DFT results

orthorhombic AgCrO4 [Cmcm, orthorhombic] | DFT (r2SCAN) | total energy of the lowest non-AM ordering minus that of the lowest AM ordering -3.8 meV per magnetic atom